r2SCAN meta-GGA predicts that Y4IrIn [F-43m] has a cell volume of 2564 Å³ and a number of atoms in the cell of 96. r2SCAN meta-GGA predicts that NiCo₈MoTa₂ [P3m1] has a cell volume (12 atoms) of 147.4 Å³. PET-MAD-S 1.6 (machine-learned potential) predicts that Mg4CuGa [I422] has a volume of the unit cell (12 atoms) of 227.3 Å³ and a volume per atom of 18.94 Å³. r2SCAN meta-GGA predicts that FeMn2PtNi4 [Pmmm] (remark: not the ground state) has a unit cell volume of 97.77 Å³, a number of formula units Z of 1 and a volume per atom of 12.22 Å³. DFT (PBEsol) gives AuScSi [P6̄m2] a conventional cell volume of 104.0 Å³ and a number of atoms in the cell of 6. DFT (PBEsol) gives Fe2CoPt [Cmcm] a unit cell volume (Z = 4) of 195.1 Å³. HSE06 hybrid DFT gives magnesium metastannate [Pnma] a volume of the conventional unit cell (Z = 4) of 218.2 Å³. r2SCAN meta-GGA gives AlHgCsSe₃ [P2₁/c] a unit-cell volume of 812.4 Å³ and a number of atoms in the cell of 24. r2SCAN meta-GGA predicts that CoCu₄Li₃O₈ [C2/m] has a unit cell volume (32 atoms) of 285.4 Å³. DFT (PBEsol) gives SnMn₃ [I4/mmm] a unit cell volume (8 atoms) of 109.1 Å³ and a volume per atom of 13.63 Å³. DFT-LDA gives Ir₂ZnTe₄ [Fd3̄m] a unit cell volume (Z = 8) of 1374 Å³. r2SCAN meta-GGA gives Ti3CrAl2 [Cmmm] a conventional cell volume of 365.3 Å³, a number of atoms in the cell of 24 and a volume per atom of 15.22 Å³.